Computed values

monoclinic OsTl2Cl4F2 (space group C2/m), Mössbauer hyperfine parameters of 189Os | r²SCAN+rVV10 | Os isomer shift relative to a ¹⁸⁹Ir source 0.99 mm/s
tetragonal OsRb2Br5Cl (space group I4mm), Mössbauer hyperfine parameters of 189Os | r²SCAN+rVV10 | Os isomer shift relative to a ¹⁸⁹Ir source 1.00 mm/s